{"formula": "Fe2MnPt3Ni2", "sg": "Cmmm", "xc": "PET-OMat-S (machine-learned potential)", "unit cell volume (Z = 2) [Å³]": 214.5}